| formula | symmetry | theory | net magnetization [μB/atom] |
|---|---|---|---|
| Ti3ZnC | Pm-3m | DFT (PBEsol) | 0.00 |